Simulation summary

With r²SCAN+rVV10, we obtain for Al(111) on an AlF3(01−12) substrate a separation between the metal and substrate slabs of 1.78 Å. With r2SCAN meta-GGA, we obtain for BaMnAs in P4/nmm, #129 (remark: doubtful: it relaxed to a cell whose proportions differ from the given one's by over 8%) a D(E) averaged from about 0.2 eV below to about 0.2 eV above EF of 0.283 states/eV per atom, a spin polarization near the Fermi level of -60.31 %, a Hill shear modulus of 15.49 GPa, a Hill Young's modulus EH of 38.70 GPa, a single-crystal elastic constant C11 of 81.11 GPa and a single-crystal elastic constant C12 of 15.03 GPa.